Simulation summary

formula & symmetry & method & result \\
\hline
Na3Y3ZrS8 & R-3m & DFT (r2SCAN) & per-atom electron population of the occupied Y(4d) states 1.7; per-atom electron population of the occupied Zr(4d) states 2.5; per-atom electron population of the occupied S(3p) states 4.9; centroid of the occupied S 3p PDOS (E$_{VBM}$ = 0) -1.63 eV \\
Mn9 O32 P8 & P$\bar{1}$ & r²SCAN+U & per-atom electron population of the occupied Mn(3d) states 5.0; centroid of the occupied Mn 3d PDOS (E$_{VBM}$ = 0) -3.95 eV; per-atom electron population of the occupied P(3p) states 1.0; centroid of the occupied P 3p PDOS (E$_{VBM}$ = 0) -6.56 eV; per-atom electron population of the occupied O(2p) states 5.0; centroid of the occupied O 2p PDOS (E$_{VBM}$ = 0) -4.39 eV \\